Computed values

According to DFT-PBEsol, TiCu2 in Cmmm, #65 has an electronic density of states near the Fermi level (within about 0.2 eV) of 0.885 states/eV per atom.
At the vdW-DF level, ordered Hf0.2Zr0.8Zn in P4/mmm, #123 (-0.8% uniaxial strain along [100]) shows an electronic density of states near the Fermi level (within about 0.2 eV) of 0.297 states/eV per atom.